CsGdO2 (R-3m) by r2SCAN => electric field gradient V_zz at Cs -23.5 ×10²¹ V/m², Cs-site field-gradient asymmetry parameter 0.00, magnitude of C_Q(Cs) 1.95 MHz, highest Cs NQR frequency 0.417 MHz, electric field gradient V_zz at Gd 21.1 ×10²¹ V/m², Gd-site field-gradient asymmetry parameter 0.00